DFT results

| Formula | Symmetry | System | Method | Result |
|---|---|---|---|---|
| MgSn(PO4)2 | C2/m, #12 | hole carriers | r2SCAN + spin-orbit coupling | Seebeck coefficient at 900 K (doping 1e+18 per cm³) 794 μV/K; Seebeck coefficient at 900 K (doping 1e+19 per cm³) 595 μV/K; Seebeck coefficient at 900 K (doping 1e+20 per cm³) 397 μV/K; Seebeck coefficient at 900 K (doping 1e+21 per cm³) 199 μV/K |
| Li8TaNb7O24 | R3, #146 | hole carriers | HSE06 + spin-orbit coupling | Seebeck coefficient at 900 K (doping 1e+18 per cm³) 897 μV/K; Seebeck coefficient at 900 K (doping 1e+19 per cm³) 699 μV/K; Seebeck coefficient at 900 K (doping 1e+20 per cm³) 501 μV/K; Seebeck coefficient at 900 K (doping 1e+21 per cm³) 307 μV/K |
| InSiTe | R-3m | holes | HSE06 + spin-orbit coupling | Seebeck coefficient at 900 K (doping 1e+18 per cm³) 400 μV/K; Seebeck coefficient at 900 K (doping 1e+19 per cm³) 333 μV/K; Seebeck coefficient at 900 K (doping 1e+20 per cm³) 159 μV/K |
| Ba4Mg(CN2)4F2 | P2_1/c, #14 | electron carriers | HSE06 + spin-orbit coupling | Seebeck coefficient at 900 K (doping 1e+18 per cm³) -731 μV/K; Seebeck coefficient at 900 K (doping 1e+19 per cm³) -533 μV/K; Seebeck coefficient at 900 K (doping 1e+20 per cm³) -335 μV/K; Seebeck coefficient at 900 K (doping 1e+21 per cm³) -146 μV/K |